Simulation summary

double perovskite cesium sodium scandium chloride | PBEsol | unit cell volume (Z = 4) 1131 Å³ | volume per atom 28.27 Å³
tetragonal LaLiO₂ (P4/mmm) | r²SCAN+rVV10 | unit cell volume (4 atoms) 51.12 Å³
orthorhombic TiNbSiGe (Pmmm) | optB88-vdW | unit cell volume (4 atoms) 65.39 Å³
monoclinic IrNb₂S₆ (C2/m) | rev-vdW-DF2 | unit cell volume (Z = 2) 346.2 Å³
tetragonal Cu₂SrSb₂ (P4/nmm) | MACE-MPA-0 (machine-learned potential) | unit cell volume 229.9 Å³ | number of formula units Z 2 | volume per atom 22.99 Å³
La12Ni6Hg (Im-3) | r²SCAN+rVV10 | unit cell volume (38 atoms) 1030 Å³ | volume per atom 27.10 Å³
LiBa2NTe (P4/mmm) | PET-OMAD-S (machine-learned potential) | unit cell volume (Z = 1) 133.3 Å³
monoclinic AlGaS₂Se (Cm) | HISS | unit cell volume (Z = 2) 229.2 Å³
tetragonal ordered HgS₀.₆Te₀.₄ (I4̄m2) | PET-OMat-S (machine-learned potential) | unit cell volume 614.3 Å³ | number of atoms in the cell 20
tetragonal PbRbCsBr₄ (I4mm) | r²SCAN+rVV10 | unit cell volume (14 atoms) 598.8 Å³ | volume per atom 42.77 Å³
tetragonal Sr₂HFCl₂ (P4̄m2) | PBEsol | unit cell volume 114.0 Å³ | number of atoms in the cell 6 | volume per atom 19.01 Å³
monoclinic Al₂La₂SeS₃ (Pm) | r²SCAN | unit cell volume 179.2 Å³ | number of formula units Z 1 | volume per atom 22.40 Å³
trigonal AlBAs₂ (P3̄m1) | optB86b-vdW | unit cell volume (8 atoms) 129.3 Å³
tetragonal FeMnF₆ (P4/mmm) | r²SCAN+U | unit cell volume 114.2 Å³ | number of atoms in the cell 8
6R-calcium disilicide | PET-MAD-S 1.6 (machine-learned potential) | unit cell volume (hexagonal axes) 393.5 Å³ | number of atoms in the cell 18
trigonal HgCd₃STe₃ (P3m1) | LDA | unit cell volume 247.0 Å³ | number of formula units Z 1
rhombohedral V₃Al₃N₈ (R3̄m) | PBE | unit cell volume (hexagonal axes) 412.7 Å³ | number of atoms in the cell 42
tetragonal Al₆AgAuLa₂ (P4mm) | PET-OMAD-S (machine-learned potential) | unit cell volume (Z = 1) 204.0 Å³ | volume per atom 20.40 Å³
triclinic GaSe₂ (P1̄) | r²SCAN | unit cell volume 163.7 Å³ | number of atoms in the cell 6 | volume per atom 27.29 Å³
cubic Pt₃Si₇ (Im3̄m) | PBE | unit cell volume (Z = 4) 647.7 Å³
RbFeSe2 (I-4m2) | HSE06 (remark: not the ground state; doubtful: it relaxed to a cell whose proportions differ from the given one's by over 8%) | unit cell volume 229.9 Å³ | number of formula units Z 2 | volume per atom 28.74 Å³
hexagonal carbon dioxide (CO₂) (P6₃22) | PBEsol | unit cell volume 104.5 Å³ | number of atoms in the cell 12
cubic PtNiGe (F4̄3m) | r²SCAN | unit cell volume 179.9 Å³ | number of atoms in the cell 12 | volume per atom 14.99 Å³
CuAu-ordered GaSb₀.₅As₀.₅ (P4̄m2) | PET-OMAD-S (machine-learned potential) | unit cell volume 102.1 Å³ | number of atoms in the cell 4
tetragonal NiCaSi₃ (I4mm) | r²SCAN | unit cell volume 159.3 Å³ | number of atoms in the cell 10
orthorhombic ZnHg₂CdTeS₃ (Amm2) | HSE06 | unit cell volume 424.4 Å³ | number of formula units Z 2
tetragonal ordered Ba₀.₅Sr₀.₅W₀.₅Mo₀.₅O₄ (I4̄) | PET-OMat-S (machine-learned potential) | unit cell volume 394.4 Å³ | number of atoms in the cell 24
monoclinic Mg₂Cd₄Se₅Te (Cm) | PET-OMat-S (machine-learned potential) | unit cell volume (Z = 2) 720.6 Å³
orthorhombic Sn₃GeO₈ (Immm) | PBE | unit cell volume 283.3 Å³ | number of formula units Z 2
orthorhombic Pd₂LaMg₂ (Fmmm) | HSE06 | unit cell volume 433.1 Å³ | number of atoms in the cell 20 | volume per atom 21.65 Å³
monoclinic Sn₂TeSe₆ (C2/m) | HSE06+D3 | unit cell volume (Z = 2) 491.0 Å³
orthorhombic TiTe₃Se (Ama2) | PBEsol | unit cell volume 521.8 Å³ | number of atoms in the cell 20